According to r2SCAN+rVV10, a-B0.792N0.208:H (23 at.% H, ρ = 2.078 g/cm³) (remark: a learned potential made the glass) has a phonon entropy Sph (T = 300 K) of 0.714 k_B per atom and a vibrational zero-point energy of 169 meV atom⁻¹.
At the r2SCAN+rVV10 level, amorphous Ga30Si11Te59 (remark: a learned potential made the glass) shows a phonon entropy Sph (T = 300 K) of 5.09 k_B per atom and a vibrational zero-point energy of 25.7 meV atom⁻¹.
At the r2SCAN+rVV10 level, a-Ge–Te–Se (26 at.% Ge, 31 at.% Te and 43 at.% Se) (remark: a learned potential made the glass) shows a phonon entropy Sph (T = 300 K) of 5.21 k_B per atom and a vibrational zero-point energy of 25.1 meV atom⁻¹.
According to r2SCAN+rVV10, a-ZnGeSiOx (Zn:Ge:Si = 50:26:24) (remark: a learned potential made the glass) has a phonon entropy Sph (T = 300 K) of 2.32 k_B per atom and a vibrational zero-point energy of 77.5 meV atom⁻¹.
According to DFT-r2SCAN, Fe–Co–Si–B metallic glass (62 at.% Fe, 12 at.% Co, 10 at.% Si and 16 at.% B) (remark: a learned potential made the glass) has a phonon entropy Sph (T = 300 K) of 2.98 k_B per atom and a vibrational zero-point energy of 49.2 meV atom⁻¹.
According to r2SCAN+rVV10, amorphous In85Si15 oxide (remark: a learned potential made the glass) has a phonon entropy Sph (T = 300 K) of 2.54 k_B per atom and a vibrational zero-point energy of 67.4 meV atom⁻¹.
At the r2SCAN+rVV10 level, a-LaHfOx (La:Hf = 73:27) (remark: a learned potential made the glass) shows a phonon entropy Sph (T = 300 K) of 3.04 k_B per atom and a vibrational zero-point energy of 52.9 meV atom⁻¹.
According to r2SCAN+rVV10, a-AlZnPOx (Al:Zn:P = 60:27:13) (remark: a learned potential made the glass) has a phonon entropy Sph (T = 300 K) of 1.91 k_B per atom and a vibrational zero-point energy of 87.3 meV atom⁻¹.
According to r2SCAN+rVV10, amorphous Si75B25 oxynitride with 51% N (remark: a learned potential made the glass) has a phonon entropy Sph (T = 300 K) of 1.34 k_B per atom and a vibrational zero-point energy of 115 meV atom⁻¹.
According to r2SCAN+rVV10, a-Ge–Te–S (8 at.% Ge, 9 at.% Te and 83 at.% S) (remark: a learned potential made the glass) has a phonon entropy Sph (T = 300 K) of 4.07 k_B per atom and a vibrational zero-point energy of 40.3 meV atom⁻¹.
According to r2SCAN+rVV10, a-Si-B-O-N (cation ratio Si:B = 79:21, N/(N+O) = 0.2) (remark: a learned potential made the glass; the cells have voids) has a phonon entropy Sph (T = 300 K) of 1.53 k_B per atom and a vibrational zero-point energy of 111 meV atom⁻¹.
At the r2SCAN+rVV10 level, a-Ge–Si–Se (44 at.% Ge, 22 at.% Si and 34 at.% Se) (remark: a learned potential made the glass) shows a phonon entropy Sph (T = 300 K) of 4.08 k_B per atom and a vibrational zero-point energy of 35.6 meV atom⁻¹.
At the r2SCAN+rVV10 level, a-Ge–As–Se (17 at.% Ge, 28 at.% As and 55 at.% Se) (remark: a learned potential made the glass) shows a phonon entropy Sph (T = 300 K) of 4.85 k_B per atom and a vibrational zero-point energy of 27.7 meV atom⁻¹.
According to r2SCAN+rVV10, amorphous titanium zirconium silicon oxide (Zr/(Ti+Zr+Si) = 0.29, Si/(Ti+Zr+Si) = 0.23) (remark: a learned potential made the glass) has a phonon entropy Sph (T = 300 K) of 2.06 k_B per atom and a vibrational zero-point energy of 79.8 meV atom⁻¹.
At the r2SCAN+rVV10 level, a-SiN (atomic ratio Si:N = 85:15, ρ = 2.255 g/cm³) (remark: a learned potential made the glass) shows a phonon entropy Sph (T = 300 K) of 2.24 k_B per atom and a vibrational zero-point energy of 67.4 meV atom⁻¹.
At the r2SCAN+rVV10 level, amorphous aluminum yttrium oxide (Al0.77Y0.23O1.5) (remark: a learned potential made the glass) shows a phonon entropy Sph (T = 300 K) of 1.83 k_B per atom and a vibrational zero-point energy of 84.0 meV atom⁻¹.
At the r2SCAN+rVV10 level, amorphous Hf53La38Zr9 oxide (remark: a learned potential made the glass) shows a phonon entropy Sph (T = 300 K) of 2.71 k_B per atom and a vibrational zero-point energy of 60.8 meV atom⁻¹.
According to DFT-r2SCAN, Fe–Hf–B–P metallic glass (55 at.% Fe, 17 at.% Hf, 8 at.% B and 20 at.% P) (remark: a learned potential made the glass) has a phonon entropy Sph (T = 300 K) of 3.45 k_B per atom and a vibrational zero-point energy of 42.3 meV atom⁻¹.
At the DFT-r2SCAN level, Fe–Co–Si–P metallic glass (48 at.% Fe, 22 at.% Co, 19 at.% Si and 11 at.% P) (remark: a learned potential made the glass) shows a phonon entropy Sph (T = 300 K) of 3.20 k_B per atom and a vibrational zero-point energy of 43.3 meV atom⁻¹.
According to r2SCAN+rVV10, amorphous Si60La21B19 oxide (remark: a learned potential made the glass) has a phonon entropy Sph (T = 300 K) of 1.97 k_B per atom and a vibrational zero-point energy of 98.5 meV atom⁻¹.
At the r2SCAN+rVV10 level, amorphous tin indium zinc oxide (Sn0.53In0.35Zn0.12O1.705) (remark: a learned potential made the glass) shows a phonon entropy Sph (T = 300 K) of 2.51 k_B per atom and a vibrational zero-point energy of 65.0 meV atom⁻¹.
At the r2SCAN+rVV10 level, a-AlZnPBOx (Al:Zn:P:B = 32:25:23:20) (remark: a learned potential made the glass) shows a phonon entropy Sph (T = 300 K) of 1.90 k_B per atom and a vibrational zero-point energy of 97.8 meV atom⁻¹.
At the DFT-r2SCAN level, NiWBP metallic glass (atomic ratio Ni:W:B:P = 40:30:20:10) (remark: a learned potential made the glass) shows a phonon entropy Sph (T = 300 K) of 3.24 k_B per atom and a vibrational zero-point energy of 48.4 meV atom⁻¹.
According to r2SCAN+rVV10, a-B4H (ρ = 1.748 g/cm³) (remark: a learned potential made the glass; the alloy has partly unmixed) has a phonon entropy Sph (T = 300 K) of 0.809 k_B per atom and a vibrational zero-point energy of 148 meV atom⁻¹.
According to r2SCAN+rVV10, a-As–Sb–Te–Se (12 at.% As, 31 at.% Sb, 5 at.% Te and 52 at.% Se) (remark: a learned potential made the glass) has a phonon entropy Sph (T = 300 K) of 5.40 k_B per atom and a vibrational zero-point energy of 22.3 meV atom⁻¹.
According to DFT-r2SCAN, Ni–W–B metallic glass (50 at.% Ni, 33 at.% W and 17 at.% B) (remark: a learned potential made the glass) has a phonon entropy Sph (T = 300 K) of 3.45 k_B per atom and a vibrational zero-point energy of 43.7 meV atom⁻¹.
According to r2SCAN+rVV10, amorphous Ge20Sb20Si14Te46 (remark: a learned potential made the glass) has a phonon entropy Sph (T = 300 K) of 5.23 k_B per atom and a vibrational zero-point energy of 25.2 meV atom⁻¹.
According to r2SCAN+rVV10, a-In-Ga-Zn-O (cation ratio In:Ga:Zn = 76:18:6) (remark: a learned potential made the glass) has a phonon entropy Sph (T = 300 K) of 2.67 k_B per atom and a vibrational zero-point energy of 61.5 meV atom⁻¹.
At the r2SCAN+rVV10 level, a-SiAlTiOx (Si:Al:Ti = 69:16:15) (remark: a learned potential made the glass) shows a phonon entropy Sph (T = 300 K) of 1.77 k_B per atom and a vibrational zero-point energy of 98.4 meV atom⁻¹.
According to DFT-r2SCAN, amorphous Co58B24Si18 (remark: a learned potential made the glass) has a phonon entropy Sph (T = 300 K) of 2.62 k_B per atom and a vibrational zero-point energy of 56.9 meV atom⁻¹.
At the DFT-r2SCAN level, amorphous Ni45Hf31P24 (remark: a learned potential made the glass) shows a phonon entropy Sph (T = 300 K) of 3.85 k_B per atom and a vibrational zero-point energy of 36.1 meV atom⁻¹.
According to r2SCAN+rVV10, amorphous Ge40S34Se26 (remark: a learned potential made the glass) has a phonon entropy Sph (T = 300 K) of 4.25 k_B per atom and a vibrational zero-point energy of 34.3 meV atom⁻¹.